Simulation summary

rev-vdW-DF2 predicts that BePb6I14 (R3, #146) has a volume of the conventional unit cell (hexagonal axes) of 2659 Å³ and a number of atoms in the cell of 63.

MACE-MPA-0 (machine-learned potential) predicts that Zr2SSe3 (C2) has a volume of the unit cell of 843.4 Å³ and a number of atoms in the cell of 24.

r2SCAN+U gives NiMgO2 (Fd-3m, #227) a conventional cell volume of 590.1 Å³ and a number of formula units Z of 16.

r2SCAN+rVV10 predicts that BaLa2Se4 (I-42d) has a volume of the unit cell of 794.4 Å³ and a number of formula units Z of 4.

WC gives hexagonal ZnTe (P6_3mc, #186) a cell volume of 111.1 Å³ and a number of formula units Z of 2.

r2SCAN meta-GGA gives PbAgLiN2 (P-4m2, #115) a unit cell volume of 75.88 Å³, a number of formula units Z of 1 and a volume per atom of 15.18 Å³.

PET-OMat-S (machine-learned potential) gives LiNaO8Cl2 (Amm2, #38) a conventional cell volume of 328.9 Å³ and a number of formula units Z of 2.

r2SCAN meta-GGA gives ZrNF (R-3m) a unit cell volume (hexagonal axes) of 212.0 Å³ and a number of atoms in the cell of 18.

r2SCAN meta-GGA predicts that ZrHfN2 (R-3m, #166) has a cell volume (hexagonal axes) of 141.5 Å³ and a number of formula units Z of 3.

r2SCAN+rVV10 gives GeO2 (Pna2_1, #33) a unit cell volume of 176.5 Å³, a number of atoms in the cell of 12 and a volume per atom of 14.71 Å³.

vdW-DF3-opt2 predicts that AsI3 (R-3, #148) (remark: it relaxed far from the starting structure) has a unit cell volume (hexagonal axes, Z = 6) of 873.1 Å³.

r2SCAN+rVV10 gives K3AmAs2S8 (C2/c) a cell volume V of 1517 Å³ and a number of formula units Z of 4.

rigid-ion Morse (force field) predicts that anatase-type ZrO2 (I41/amd) has a cell volume of 171.0 Å³, a number of formula units Z of 4 and a volume per atom of 14.25 Å³.

DFT (PBEsol) predicts that Ag6Si (R-3m) has a unit cell volume (hexagonal axes) of 344.1 Å³ and a number of formula units Z of 3.

HSE06 hybrid DFT gives SrYB2O6 (R-3) a cell volume V (hexagonal axes) of 400.7 Å³ and a number of atoms in the cell of 30.

MACE-MPA-0 (machine-learned potential) gives AlRh2Mo (I4/mmm, #139) a volume of the conventional unit cell of 114.0 Å³, a number of atoms in the cell of 8 and a volume per atom of 14.25 Å³.